Task: estimate the r2SCAN meta-GGA result for LaAl2Ge2 (space group I4/mmm).
Answer: absorption of a small sphere in water (400 to 700 nm) 9.6 μm²/μm³ and absorption of a small sphere in water (700 to 1350 nm) 4.2 μm²/μm³

Task: estimate the r2SCAN meta-GGA result for Pd3Zn3Si (space group R-3m).
Answer: absorption of a small sphere in water (400 to 700 nm) 33 μm²/μm³ and absorption of a small sphere in water (700 to 1350 nm) 3.3 μm²/μm³

Q: What does r2SCAN meta-GGA give for Ba2AgZn5 (space group Cmcm)?
A: The absorption of a small sphere in water (400 to 700 nm) is 24 μm²/μm³ and the absorption of a small sphere in water (700 to 1350 nm) is 4.0 μm²/μm³.

Q: What does r2SCAN meta-GGA give for CaMnCoSi2 (space group I-4m2)?
A: The absorption of a small sphere in water (400 to 700 nm) is 16 μm²/μm³ and the absorption of a small sphere in water (700 to 1350 nm) is 5.7 μm²/μm³.